Simulation summary

MS2 predicts that Al<sub>3</sub>Cu<sub>2</sub>PdZr<sub>3</sub> (space group P-62m) has a unit cell volume (Z = 1) of 150.8 Å³ and a volume per atom of 16.76 Å³.